crystal	space group	functional	highest piezoelectric coupling k² for thickness-longitudinal vibration [%]	piezoelectric charge coefficient d_33 along the direction of its maximum [pC/N]	maximum longitudinal piezoelectric constant e_33 [C/m2]	maximum effective transverse piezoelectric coefficient e31,f [C/m2]	g_33,max [mV m/N]	maximum piezoelectric energy-harvesting FOM (e31,f)²/(ε_0ε_r) [GPa]
ScAl6N7	P63	r2SCAN meta-GGA	10.3	8.3	1.85	1.36	72.5	17.6